Computed values

Task: estimate the r2SCAN+rVV10 result for barium copper zirconium sulfide (Ba₂CuZrS₅) (Cmc2₁).
Answer: shear modulus 22.3 GPa, Young's modulus 58.1 GPa, Poisson ratio 0.30, density 4.48 g/cm³, hydrostatic bulk modulus 48.1 GPa and universal anisotropy index 1.4

Q: What does r2SCAN+rVV10 give for full-Heusler Pd₂HfIn?
A: The shear modulus is 41 GPa and the Young's modulus is 114 GPa.

Q: What does DFT-r2SCAN give for La₄NS₃ (Cmmm)?
A: The shear modulus is 49.3 GPa, the Young's modulus is 125 GPa, the Poisson ratio is 0.27, the density is 5.80 g/cm³, the hydrostatic bulk modulus is 90.2 GPa and the universal anisotropy index is 1.0.

Task: estimate the r2SCAN+rVV10 result for the Sr-Pt-Al compound Sr₂PtAl (R3m).
Answer: shear modulus 6.9 GPa, Young's modulus 19.1 GPa, Poisson ratio 0.39, density 4.92 g/cm³, hydrostatic bulk modulus 26.6 GPa and universal anisotropy index 2.0

Task: estimate the r2SCAN+rVV10 result for Sc₄C₂F₃ (P3̄m1).
Answer: shear modulus 45.3 GPa, Young's modulus 113 GPa, Poisson ratio 0.25, density 3.74 g/cm³, hydrostatic bulk modulus 60.7 GPa and universal anisotropy index 4.2

Task: estimate the r2SCAN+U+rVV10 result for MgV₆O₅F₁₉ (P1).
Answer: shear modulus 17.2 GPa, Young's modulus 43.5 GPa, Poisson ratio 0.27, density 3.33 g/cm³, hydrostatic bulk modulus 29.8 GPa and universal anisotropy index 5.6

Q: What does r2SCAN+rVV10 give for CuTaW₃Mo₃S₁₄ (R3)?
A: The shear modulus is 41 GPa and the Young's modulus is 103 GPa.

Q: What does DFT-r2SCAN give for the Y-Ru-In-Ga compound Y₃Ru₃InGa₈ (Pm3̄m)?
A: The shear modulus is 65.9 GPa, the Young's modulus is 167 GPa, the Poisson ratio is 0.27, the density is 7.80 g/cm³, the hydrostatic bulk modulus is 121 GPa and the universal anisotropy index is 0.24.

Task: estimate the DFT-r2SCAN result for yttrium nickel silicide (Y₁₂Ni₆Si) (Im3̄).
Answer: shear modulus 24.8 GPa, Young's modulus 65.6 GPa, Poisson ratio 0.32, density 5.34 g/cm³, hydrostatic bulk modulus 60.7 GPa and universal anisotropy index 0.02

Q: What does DFT-r2SCAN give for the Hf-Co-Au compound Hf₃Co₂Au₃ (P6̄2m)?
A: The shear modulus is 73.1 GPa, the Young's modulus is 191 GPa, the Poisson ratio is 0.30, the density is 15.3 g/cm³, the hydrostatic bulk modulus is 160 GPa and the universal anisotropy index is 0.05.

Task: estimate the DFT-r2SCAN result for cerium ruthenium boride (CeRuB₂) (Pnma).
Answer: shear modulus 91 GPa and Young's modulus 236 GPa

Task: estimate the DFT-r2SCAN result for lithium niobium iron phosphide (LiNbFe₂P₂) (Pmma).
Answer: shear modulus 75 GPa and Young's modulus 191 GPa